According to r2SCAN+rVV10, BiB₃S₆ [P-6c2] has a conventional cell volume of 482.4 Å³, a number of atoms in the cell of 20 and a volume per atom of 24.12 Å³.

At the r2SCAN level, Cs₂NiMnF₆ [R-3m] shows a unit cell volume (hexagonal axes) of 980.4 Å³ and a number of atoms in the cell of 60.

At the r2SCAN level, rhombohedral holmium oxyfluoride shows a conventional cell volume (hexagonal axes, Z = 6) of 230.0 Å³.

At the Stillinger-Weber (force field) level, HgZn₅Se₃Te₃ [P3m1] shows a unit cell volume (Z = 1) of 314.6 Å³.

At the MACE-MPA-0 (machine-learned potential) level, B2 CoTi [Pm-3m] shows a volume of the unit cell of 26.54 Å³ and a number of formula units Z of 1.

At the HSE06 level, MoTaNbC₃ [P-3m1] shows a cell volume (Z = 2) of 128.6 Å³.

At the r2SCAN level, ZrTa₃C₄ [Cmmm] shows a unit cell volume of 184.3 Å³, a number of formula units Z of 2 and a volume per atom of 11.52 Å³.

At the LDA level, Ti₇Ni [I4/mmm] shows a unit cell volume of 238.0 Å³ and a number of formula units Z of 2.